DFT results

r2SCAN+rVV10 gives scheelite-type strontium tungsten oxide (remark: the highest polar mode's) a long-wavelength transverse optical (TO) phonon frequency of 810 cm^-1.

vdW-DF3-opt2 gives cubic cadmium difluoride a long-wavelength transverse optical (TO) phonon frequency of 216 cm^-1. When it is measured, the zone-centre TO phonon is 202 cm⁻¹ (fluorite, single crystal, 295 K).